First-principles data

We ran r2SCANh on bismuth pyrotitanate (P2_12_12_1, #19) and found that its conventional cell volume is 567.2 Å³, its number of formula units Z is 4 and its volume per atom is 12.89 Å³. When BaBrPYb (R3m, #160) is calculated with DFT-PBE, the cell volume V (hexagonal axes) is 385.7 Å³ and the number of formula units Z is 3. When CdPb3Te4 (Amm2, #38) is calculated with rev-vdW-DF2, the volume of the unit cell is 529.3 Å³, the number of atoms in the cell is 16 and the volume per atom is 33.08 Å³. When LuNbO4 (P2/c) is calculated with DFT-r2SCAN, the unit cell volume is 141.4 Å³ and the number of formula units Z is 2. We ran SevenNet-0+D3(BJ) (machine-learned potential) on Bi5SbSe6 (P3m1) and found that its unit-cell volume is 348.0 Å³, its number of formula units Z is 1 and its volume per atom is 29.00 Å³. When BrCa2IO (C2/m, #12) is calculated with SevenNet-l3i5 (machine-learned potential), the unit cell volume (20 atoms) is 586.9 Å³ and the volume per atom is 29.35 Å³. We ran DFT-r2SCAN on TiNbC2 (P4/mmm) and found that its unit cell volume is 42.92 Å³ and its number of atoms in the cell is 4. When Ga3Lu3Mg2Zn (Amm2, #38) is calculated with DFT-r2SCAN, the cell volume V (18 atoms) is 364.0 Å³. We ran DFT-PBEsol on TaNbCS (Imm2) and found that its cell volume is 105.2 Å³ and its number of atoms in the cell is 8. We ran SevenNet-0 (machine-learned potential) on Cr3Mo2 (I4/mmm, #139) and found that its cell volume V is 134.2 Å³ and its number of formula units Z is 2. We ran vdW-DF3-opt1 on calcium dioxide (Immm, #71) and found that its unit cell volume (6 atoms) is 75.23 Å³. When Co2Fe3Ti2 (Cm, #8) is calculated with DFT-PBEsol (remark: doubtful), the volume of the conventional unit cell is 166.2 Å³ and the number of atoms in the cell is 14.